| crystal | symmetry | method | D<sub>calc</sub> [g/cc] | mean distance to the closest neighbouring atom [angstrom] | unit-cell edge length a [angstrom] | unit cell dimension c [angstrom] | average distance from the Be site to the atoms in its nearest-neighbour shell [angstrom] |
|---|---|---|---|---|---|---|---|
| Hg2Be2S3Te | P4mm | r2SCAN | 6.478 | 2.387 | 3.236 | 15.74 | 2.378 |